Ti8Mo4CN3 (P-3m1, No. 164), at 16 GPa by revPBE -> density of states within about 0.4 eV of the Fermi energy 0.820 states/eV per atom
TaMoGeSi3 (P4mm) by LDA -> density of states within about 0.4 eV of the Fermi energy 0.252 states/eV per atom
Nb2W2Mo (Cm, No. 8), Zr on the Nb site (8-fold site), 25% Zr by TPSS -> density of states within about 0.4 eV of the Fermi energy 0.699 states/eV per atom
β-tin Si (I41/amd) by r2SCAN -> density of states within about 0.4 eV of the Fermi energy 0.371 states/eV per atom